Simulation summary

CsLa2CuSe4 (Cmcm) (element: Cu) was studied in a learned potential, harmonic, at constant volume, on a structure that the potential relaxed and DFT didn't, where its lattice specific heat Cv at 298 K (harmonic phonons, ML potential) equals 193.6 J/(mol K).

PbS (P213) was studied in a learned potential, harmonic, at constant volume, on a structure that the potential relaxed and DFT didn't, where its lattice specific heat Cv at 298 K (harmonic phonons, ML potential) equals 47.8 J/(mol K). In experiments on PbS (Fm-3m), the heat capacity is 49.4 J/(mol K).